Computed values

| crystal | space group | theory | result |
|---|---|---|---|
| BeZnPb2Sb3P | P1 | r2SCAN | cell volume V (Z = 1) 229.6 Å³ |
| SnTi4C2S | No. 187 | r2SCAN | unit cell volume 109.4 Å³; number of atoms in the cell 8 |
| HfZrSSe3 | Cm | rev-vdW-DF2 | unit cell volume 294.7 Å³; number of formula units Z 2 |
| AlIn4P3As2 | No. 44 | PBEsol | unit-cell volume (20 atoms) 507.2 Å³ |